- junction between AlGaAs (Al fraction 0.4375) and AlAsSb (Sb fraction 0.125) on a (001) GaAs substrate: HSE06 with spin–orbit coupling conduction band discontinuity ΔEc (positive if higher in AlAs₀.₈₇₅Sb₀.₁₂₅) -0.326 eV, valence band discontinuity ΔEv (positive if higher in Al₀.₄₃₇₅Ga₀.₅₆₂₅As) 0.034 eV, calculated energy gap of Al₀.₄₃₇₅Ga₀.₅₆₂₅As 1.916 eV, calculated energy gap of AlAs₀.₈₇₅Sb₀.₁₂₅ 1.624 eV
- Zr2Be2Zn (Cmmm): DFT-r2SCAN ρλ product along the least favorable axis 15.2 ×10⁻¹⁶ Ω m²